Simulation summary

Task: estimate the PBEsol + SOC result for Hf6Al2N (space group Fm-3m).
Answer: superconducting gap 0.59 meV, gap spread 17 %, London penetration depth 120 nm, coherence length 41 nm, Sommerfeld coefficient with phonon enhancement 30 mJ/(K² mol of formula units) and states of both spins at Fermi level 0.83 per eV per atom

Q: What does r²SCAN+U give for AgMoF6 (space group P-1)?
A: The energy of formation is -2.3 eV per atom.

Q: What does r²SCAN+U+rVV10 give for Cr3SeI4Cl3 (space group P3m1, no. 156)?
A: The energy above hull is 41 meV/atom, the density is 4.50 g/cm³ and the formation energy with spin-orbit coupling is -0.857 eV/atom.

Task: estimate the r2SCAN result for CaMg7Cu5 intermetallic (space group Imm2, no. 44).
Answer: nearest neighbours (Cu–Cu) 2.62 Å, nearest neighbours (Mg–Cu) 2.65 Å, nearest neighbours (Mg–Mg) 2.84 Å and nearest neighbours (Ca–Mg) 3.06 Å

Task: estimate the r2SCAN result for Y5Ga2Bi intermetallic (space group I4/mcm, no. 140).
Answer: colour CIELAB (L*) 72, colour CIELAB (a*) 4, colour CIELAB (b*) 10 and colour CIELAB (C*) 11

Q: What does HSE06 give for a (111) surface slab of Nb (about 11 Å thick, with Ti for the outermost Nb)?
A: The calculated band gap is 0.0 eV.

Task: estimate the r2SCAN result for CaLaIn2 intermetallic (space group P4/mmm, no. 123).
Answer: energy of formation -0.6 eV per atom

Task: estimate the r2SCAN result for zinc sulfide (ZnS) (space group P3m1, no. 156) (remark: signs depend on the cell's orientation).
Answer: piezoelectric stress coefficient (e15) -0.09 C/m², piezoelectric stress coefficient (e22) 0.00 C/m², piezoelectric stress coefficient (e31) -0.10 C/m² and piezoelectric stress coefficient (e33) 0.16 C/m²

Task: estimate the r2SCAN result for SrNiPtAl5 intermetallic (space group Imm2, no. 44).
Answer: nearest neighbours (Ni–Al) 2.26 Å, nearest neighbours (Pt–Al) 2.41 Å and nearest neighbours (Sr–Ni) 3.32 Å

Q: What does TASK give for the neutral point defect V_As in RbAsO2 (space group Pbcm, no. 57) (32-atom cell)?
A: The net spin moment of the cell is 0.999 μB and the largest spin moment on one atom is 0.475 μB.

Q: What does r²SCAN+rVV10 give for thallium copper technetium chloride (TlCu2TcCl8) (space group P-1, no. 2)?
A: The calculated least direct gap is 0.37 eV and the calculated band gap with spin-orbit coupling is 0.37 eV.

Q: What does r²SCAN+rVV10 give for I41md NbAs(101) on an I41/amd GdVO4(100) substrate?
A: The shortest distance across is 2.04 Å and the interface dipole is -0.0555 eV.

Q: What does r²SCAN+rVV10 give for Sr2ZnO2Br2 (space group I4/mmm, no. 139)?
A: The field gradient Vzz (Br) is 2.78 ×10²¹ V/m², the field gradient's asymmetry (Br) is 0.00, the quadrupole coupling size (Br) is 20.7 MHz and the highest NQR line (Br) is 10.4 MHz.

Q: What does PBEsol give for BaPt4Cd intermetallic (space group F-43m, no. 216)?
A: The lowest optical phonon at the zone centre (negative if imaginary) is 62.56 cm⁻¹.

Q: What does PBEsol give for K4SiGeSb4 (space group I222)?
A: The lowest optical phonon at the zone centre (negative if imaginary) is 44.13 cm⁻¹.

Task: estimate the r2SCAN result for ZrTa2Pd9 intermetallic (space group I4/mmm, no. 139).
Answer: mean Bader basin volume (Zr) 12.6 Å³, mean Bader basin volume (Ta) 13.1 Å³ and mean Bader basin volume (Pd) 16.3 Å³